First-principles data

At the r2SCAN level, K4Cd2SnGe in Amm2 shows a density of states effective mass for electrons of 0.77 m₀, an electron effective density of states (Nc) at 300 K of 1.7e+19 per cm³, a splitting between the lowest and second-lowest conduction bands of 0.58 eV, an effective hole mass of 0.84 m₀, a m*_DOS,h of 0.93 m₀ and an effective density of states in the valence band at 300 K of 2.3e+19 per cm³.

At the r2SCAN+rVV10 level, Rb2PuCl5 in Pnma shows a density of states effective mass for electrons of 9.0 m₀, an electron effective density of states (Nc) at 300 K of 6.8e+20 per cm³, an energy offset of the next same-spin conduction band of 0.00 eV, an exchange splitting between the conduction band minima of the two spin channels of 1.62 eV, a m*_DOS,h of 24 m₀ and an effective density of states in the valence band at 300 K of 2.9e+21 per cm³.